Task: estimate the DFT-HSE06 result for D022 hafnium trialuminide.
Answer: unit cell volume (8 atoms) 137.4 Å³ and volume per atom 17.17 Å³

Task: estimate the PET-OMat-S+D3(BJ) (machine-learned potential) result for chromium silicon telluride in #148.
Answer: cell volume V (hexagonal axes) 777.7 Å³, number of formula units Z 6 and volume per atom 25.92 Å³

Q: What does DFT-r2SCAN give for Y₄Ag₃In in #166?
A: The unit cell volume (hexagonal axes, Z = 3) is 590.4 Å³.

Task: estimate the DFT-PBEsol result for rock-salt sodium chloride in #225.
Answer: unit-cell volume 175.0 Å³, number of formula units Z 4 and volume per atom 21.88 Å³

Task: estimate the MACE-MPA-0 (machine-learned potential) result for PbGe₉ in #160.
Answer: volume of the unit cell (hexagonal axes, 30 atoms) 749.6 Å³

Q: What does r2SCAN+SOC give for CsPbCl3 in Cmcm?
A: The unit-cell volume is 682.0 Å³ and the number of atoms in the cell is 20.

Task: estimate the DFT-r2SCAN result for Sc₄Ir₇As₆ in #229.
Answer: volume of the conventional unit cell (34 atoms) 546.7 Å³ and volume per atom 16.08 Å³

Task: estimate the DFT-r2SCAN result for InF in P4/nmm.
Answer: unit cell volume 79.68 Å³, number of formula units Z 2 and volume per atom 19.92 Å³

Q: What does MACE-MPA-0+D3(BJ) (machine-learned potential) give for Sr₄Te₃ in #166?
A: The volume of the conventional unit cell (hexagonal axes) is 843.1 Å³ and the number of atoms in the cell is 21.

Task: estimate the EAM (force field) result for Ni₂CuAl₃ in #65.
Answer: unit-cell volume 162.3 Å³, number of atoms in the cell 12 and volume per atom 13.53 Å³

Task: estimate the SevenNet-0 (machine-learned potential) result for M'-lutetium tantalate in #13 (remark: doubtful: it relaxed to a cell whose proportions differ from the given one's by over 8%).
Answer: unit-cell volume (12 atoms) 151.5 Å³

Q: What does SevenNet-0 (machine-learned potential) give for ordered Sn₀.₅Si₀.₅O₂ in #82?
A: The conventional cell volume (12 atoms) is 228.2 Å³.

Q: What does DFT (LDA) give for HfNb₄ in #166?
A: The unit cell volume (hexagonal axes) is 268.9 Å³ and the number of formula units Z is 3.

Q: What does SevenNet-l3i5 (machine-learned potential) give for NbMn in #221?
A: The unit-cell volume (2 atoms) is 28.82 Å³.

Q: What does MS-B86bl give for CdTi₂Mo in #123?
A: The unit-cell volume is 69.19 Å³ and the number of atoms in the cell is 4.

Task: estimate the DFT-r2SCAN result for Pt₃Mg in #221.
Answer: conventional cell volume 60.65 Å³ and number of atoms in the cell 4

Q: What does DFT-PBEsol give for UCoGeH₂ in #194?
A: The unit cell volume (10 atoms) is 108.3 Å³ and the volume per atom is 10.83 Å³.

Task: estimate the DFT-r2SCAN result for Mn₈Si₂B₃ in #59.
Answer: cell volume V 281.6 Å³ and number of formula units Z 2

Q: What does optPBE-vdW give for Pb₃SeTe₂ in #164?
A: The cell volume V is 204.1 Å³ and the number of formula units Z is 1.

Task: estimate the DFT-r2SCAN result for BaEr₆Ir₂Po₂ in #44.
Answer: cell volume (22 atoms) 627.2 Å³

Q: What does MACE-MPA-0 (machine-learned potential) give for antiperovskite Sr₃SnO?
A: The conventional cell volume (Z = 1) is 137.4 Å³ and the volume per atom is 27.49 Å³.

Q: What does DFT-PBEsol give for Ti2NbN3 in Cmmm?
A: The unit cell volume is 233.8 Å³, the number of atoms in the cell is 24 and the volume per atom is 9.744 Å³.

Q: What does DFT (LDA) give for chalcopyrite cadmium germanium arsenide?
A: The conventional cell volume (16 atoms) is 396.2 Å³ and the volume per atom is 24.76 Å³.

Task: estimate the MACE-MPA-0 (machine-learned potential) result for CuNiZn₂Ge in #10.
Answer: cell volume 145.4 Å³ and number of formula units Z 2

Task: estimate the r2SCAN+rVV10 result for InMoO₆ in #12.
Answer: volume of the unit cell 956.2 Å³ and number of atoms in the cell 64

Task: estimate the DFT-PBE result for zinc-blende GaSb in F-43m.
Answer: cell volume V (Z = 4) 239.0 Å³ and volume per atom 29.87 Å³

Task: estimate the vdW-DF-cx result for SrRu₂Se₆ in #162.
Answer: volume of the unit cell (Z = 1) 209.9 Å³

Task: estimate the DFT-HSE06 result for Ba₃SiO in #185.
Answer: conventional cell volume (30 atoms) 924.6 Å³

Task: estimate the DFT-r2SCAN result for Nb2Be17 in R-3m.
Answer: unit cell volume (hexagonal axes) 504.4 Å³ and number of formula units Z 3

Task: estimate the DFT-PBEsol result for MnIr₂Ni₆ in #2 (remark: not the ground state).
Answer: unit-cell volume (Z = 1) 102.7 Å³ and volume per atom 11.41 Å³

Task: estimate the DFT-r2SCAN result for CuAl7 in C2/m.
Answer: conventional cell volume (Z = 2) 244.7 Å³ and volume per atom 15.29 Å³

Q: What does DFT-PBEsol give for LiMnIrO₆ in #149 (remark: doubtful)?
A: The unit cell volume is 95.12 Å³ and the number of formula units Z is 1.